Formula	Method	Interfacial work of separation [J m⁻²]	Minimum atom–atom distance between film and substrate [Å]	Interface dipole potential step ΔV [eV]
cubic CaF₂(110) on top of PuBr3-type DyCl₃(010), lattice match 2	r2SCAN+rVV10	0.227	2.91	0.121